First-principles data

At the r²SCAN level, orthorhombic CaAu10Al2 (Fmmm, No. 69) shows a Ca 3d partial density of states at the Fermi level per eV per Ca atom of 0.20, an Au 5d partial density of states at the Fermi level per eV per Au atom of 0.073 and an Al 3p partial density of states at the Fermi level per eV per Al atom of 0.29.

At the r²SCAN level, tetragonal Nb2VSb (P42/mmc, No. 131) shows a Nb 4d partial density of states at the Fermi level per eV per Nb atom of 0.47, a V 3d partial density of states at the Fermi level per eV per V atom of 0.69, a Sb 5s partial density of states at the Fermi level per eV per Sb atom of 0.010 and a Sb 5p partial density of states at the Fermi level per eV per Sb atom of 0.040.

At the r²SCAN level, orthorhombic Cr2Ru5Ir (Amm2, No. 38) shows a Cr 3d partial density of states at the Fermi level per eV per Cr atom of 0.51, a Ru 4d partial density of states at the Fermi level per eV per Ru atom of 0.53 and an Ir 5d partial density of states at the Fermi level per eV per Ir atom of 0.36.

According to r²SCAN, MoRh2Zn2 (Cmmm) has a Mo 4d partial density of states at the Fermi level per eV per Mo atom of 0.81, a Rh 4d partial density of states at the Fermi level per eV per Rh atom of 0.46 and a Zn 3d partial density of states at the Fermi level per eV per Zn atom of 0.008.

According to r²SCAN, tetragonal GdCoAl4Si2 (P4/mmm, No. 123) has a Gd 5d partial density of states at the Fermi level per eV per Gd atom of 0.30, a Gd 4f partial density of states at the Fermi level per eV per Gd atom of 0.088, a Co 3d partial density of states at the Fermi level per eV per Co atom of 0.12, an Al 3p partial density of states at the Fermi level per eV per Al atom of 0.14 and a Si 3p partial density of states at the Fermi level per eV per Si atom of 0.17.

At the r²SCAN level, trigonal Pd7Cu4Ga (P-3m1, No. 164) shows a Pd 4d partial density of states at the Fermi level per eV per Pd atom of 0.34, a Cu 3d partial density of states at the Fermi level per eV per Cu atom of 0.13, a Ga 4s partial density of states at the Fermi level per eV per Ga atom of 0.092 and a Ga 4p partial density of states at the Fermi level per eV per Ga atom of 0.28.

According to r²SCAN, orthorhombic Ca2AuGe3 (Fddd, No. 70) has a Ca 3d partial density of states at the Fermi level per eV per Ca atom of 0.17, an Au 5d partial density of states at the Fermi level per eV per Au atom of 0.029, a Ge 4s partial density of states at the Fermi level per eV per Ge atom of 0.004 and a Ge 4p partial density of states at the Fermi level per eV per Ge atom of 0.14.

At the r²SCAN level, orthorhombic VAs (Cmcm, No. 63) shows a V 3d partial density of states at the Fermi level per eV per V atom of 0.47, an As 4s partial density of states at the Fermi level per eV per As atom of 0.006 and an As 4p partial density of states at the Fermi level per eV per As atom of 0.094.

According to r²SCAN, tetragonal NdNi2Sn2 (P4/nmm, No. 129) has a Nd 5d partial density of states at the Fermi level per eV per Nd atom of 0.77, a Ni 3d partial density of states at the Fermi level per eV per Ni atom of 0.58, a Sn 5s partial density of states at the Fermi level per eV per Sn atom of 0.033 and a Sn 5p partial density of states at the Fermi level per eV per Sn atom of 0.34.

At the r²SCAN level, orthorhombic Hf5TiIn6 (Immm, No. 71) shows a Hf 5d partial density of states at the Fermi level per eV per Hf atom of 0.85, a Ti 3d partial density of states at the Fermi level per eV per Ti atom of 1.22, an In 5s partial density of states at the Fermi level per eV per In atom of 0.019 and an In 5p partial density of states at the Fermi level per eV per In atom of 0.18.

At the r²SCAN level, tetragonal Ta2Co2Zn (P4/mbm, No. 127) shows a Ta 5d partial density of states at the Fermi level per eV per Ta atom of 0.36, a Co 3d partial density of states at the Fermi level per eV per Co atom of 0.34 and a Zn 3d partial density of states at the Fermi level per eV per Zn atom of 0.010.

According to r²SCAN, monoclinic La3MgRh (C2/m, No. 12) has a La 5d partial density of states at the Fermi level per eV per La atom of 1.01, a La 4f partial density of states at the Fermi level per eV per La atom of 0.10 and a Rh 4d partial density of states at the Fermi level per eV per Rh atom of 0.25.